Crystal; Space group; Method; Saturation magnetic polarisation J_s [T]; Spin polarization of the density of states at the Fermi level [%]
YSn; Cmcm; r²SCAN; 0.020; -9